When zincblende beryllium polonide is calculated with r2SCAN meta-GGA, the refractive index is 2.894. We ran r2SCAN meta-GGA on Ca3AgO4 [Cmmm, no. 65] and found that its electron mass (along b) is 2.5 m_e, its electron mass (along a) is 3.5 m_e and its electron mass (along c) is 5.0 m_e. We ran r2SCAN shifted to the HSE06 gap on monoclinic GaAlO3 [C2/m] and found that its onset of direct absorption at 1 per μm is 5.26 eV, its calculated onset above band gap is 0.12 eV, its onset of direct absorption at 10 per μm is 6.15 eV, its direct absorption at 589 nm is 0.00 per μm and its efficiency of an ideal solar cell 0.5 μm thick by direct absorption is 0.0 %. When an O-site vacancy in Ca4Al2Si2O11 [C2, no. 5] (multiplicity 4, Wyckoff letter c, fractional position 0.22, 0.23, 0.99) is calculated with r2SCAN with HSE06 band edges (remark: further charges may be stable), the transition level above valence band (+2/+1) is 3.67 eV, the transition level below conduction band (+2/+1) is 2.90 eV, the transition level above valence band (+1/0) is 4.25 eV and the transition level below conduction band (+1/0) is 2.32 eV.